Calculations on Pd8Ga2As in C2/m with r2SCAN yield a n(As 4s) per atom summed over filled states of 1.6, a mean energy of the filled arsenic 4s states measured from the Fermi level of -12.34 eV, a n(As 4p) per atom summed over filled states of 3.4 and a mean energy of the filled arsenic 4p states measured from the Fermi level of -4.99 eV.
Calculations on the (311) surface of L12 Cu3Au (thickness t = 4.5 Å) with HSE06 yield a N(E) within ~0.2 eV of EF of 0.275 states/eV per atom.
Calculations on CsH2 in C2/m with r2SCAN shifted to the HSE06 gap yield a 589 nm refractive index for polarization 25° off the c-axis of 1.65, a real part of the refractive index for E ∥ b at 589 nm of 1.65 and a refractive index at 589 nm in a direction 28° from the a axis of 1.71.
With r2SCAN, we obtain for tetragonal ordered Mg2Sc3Hf0.5Zr0.5 in I4/mmm (-2% biaxial strain parallel to (001)) (remark: doubtful) an energy difference ΔE with respect to the unstrained lattice of 3.038 meV per atom.
Calculations on monoclinic MnNiCuSe3 in P21/m with r2SCAN+rVV10 yield a volume of 19.1 Å3/atom.
With PBEsol, we obtain for monoclinic BiLaO2S in P21/m a Debye temperature (elastic) of 233.4 K.
With optB88-vdW, we obtain for rock-salt InSe in Fm-3m (+0.75% biaxial strain in the (001) plane) a lowest zone-centre optic mode frequency (negative when imaginary) of 83.79 cm⁻¹.
Calculations on S on Ga's site in Ga5As3S3 in Pmm2 (site 2h at 0.5 0.17 0.5, in the growth that favours it most) with r2SCAN with HSE06 band edges yield a defect formation energy at the valence band maximum (q = +1) of 2.58 eV, a defect formation energy at the valence band maximum (q = 0) of 2.99 eV, a defect formation energy at the valence band maximum (q = -1) of 3.59 eV, a defect formation energy at the valence band maximum (q = -2) of 5.05 eV and a defect formation energy at the valence band maximum (q = -3) of 6.65 eV.